Calculated properties

crystal & symmetry & system & method & remark & electron effective mass [m0] \\
\hline
TlBa$_{2}$PCl$_{2}$ & P$\bar{6}$m2, no. 187 & +4.5% equibiaxial strain in (0001) & MS2 & - & 0.39 \\
Ba3Np2O7 & I4/mmm & - & r2SCAN & - & 2.30 \\
ordered In$_{0.4}$Al$_{0.6}$P$_{0.4}$As$_{0.6}$ & R3m, no. 160 & - & PBEsol & doubtful & 0.09 \\
NbAlMg$_{4}$O$_{8}$ & F$\bar{4}$3m, no. 216 & - & r2SCAN & doubtful & 2.85 \\
Ba2SrReO6 & R-3 & - & r2SCAN & - & 2.70 \\
C$_{13}$H$_{13}$F$_{2}$IN$_{2}$ & P$\bar{1}$, no. 2 & - & r²SCAN+rVV10 & - & 4.70 \\
NbFrOBr$_{4}$ & C2, no. 5 & - & r²SCAN+rVV10 & - & 2.90 \\
PdMnCl$_{6}$ & P$\bar{3}$1m, no. 162 & - & r²SCAN+U+rVV10 & - & 3.40 \\
K3Sr2IrO6 & C2/m & - & r2SCAN & - & 9.00 \\
TmKCs$_{2}$F$_{6}$ & Fm$\bar{3}$m, no. 225 & - & r2SCAN & - & 0.48 \\
GaCs$_{4}$Br$_{5}$ & I4, no. 79 & - & rev-vdW-DF2 & doubtful & 0.90 \\
VGd$_{4}$O$_{4}$Se$_{4}$ & C2/m, no. 12 & - & r2SCAN & - & 14.00 \\
BaTeSe$_{3}$ & P2$_{1}$/m, no. 11 & - & r²SCAN+rVV10 & - & 0.36 \\
Cd4HgZnSe6 & P3m1 & - & PBEsol & doubtful: the gap is so narrow that the bands may be inverted & 0.04 \\
Na2LiTlI4 & Cmmm & - & PBEsol & - & 0.37 \\
MgBa$_{2}$Se$_{2}$Cl$_{2}$ & I4/mmm, no. 139 & - & r2SCAN & - & 0.52 \\
Ce4MnBr5 & C2/m & - & r²SCAN+rVV10 & - & 6.20 \\
SmOI & P4/nmm & - & r²SCAN+rVV10 & - & 1.30 \\
C$_{11}$H$_{10}$CdN$_{2}$O$_{5}$ & P$\bar{1}$, no. 2 & - & r²SCAN+rVV10 & - & 9.60 \\
MgLaB$_{3}$O$_{7}$ & Cmme, no. 67 & - & r2SCAN & - & 3.10 \\
K$_{2}$SiCl$_{6}$ & Fm$\bar{3}$m, no. 225 & - & r²SCAN+rVV10 & - & 0.53 \\
CaBa$_{2}$O$_{3}$ & P$\bar{3}$m1, no. 164 & - & r2SCAN & - & 0.54 \\
C$_{12}$H$_{14}$Cl$_{4}$N$_{4}$O$_{2}$Pt & P$\bar{1}$, no. 2 & at 3 GPa & LDA & - & 2.58 \\
Nb$_{2}$TaSe$_{6}$H$_{3}$ & Cc, no. 9 & - & r²SCAN+D3(BJ) & - & 0.62 \\
CuSe2Br6 & P-1 & - & r²SCAN+rVV10 & - & 2.80 \\
ordered NaIn$_{0.5}$Ga$_{0.5}$S$_{2}$ & I$\bar{4}$, no. 82 & - & WC & - & 0.28 \\
ordered YHf$_{0.5}$Zr$_{0.5}$NO$_{2}$ & C2, no. 5 & - & PBEsol & - & 0.65 \\
Cr3S4-type Ti$_{2}$FeS$_{4}$ & C2/m, no. 12 & - & HSE06 & - & 0.55 \\
CoBaNaH$_{6}$ & F$\bar{4}$3m, no. 216 & +1.12% [110]/[001] shear strain & r2SCAN & doubtful & 0.99 \\
NaNbO2F2 & P21/c & - & r²SCAN+rVV10, without spin-orbit coupling, over all directions & - & 3.15 \\
GaBP$_{2}$ & P3m1, no. 156 & - & TASK & - & 0.30 \\
AlGaInYSb$_{4}$ & Pm, no. 6 & - & r²SCAN+D3(BJ) & - & 0.11 \\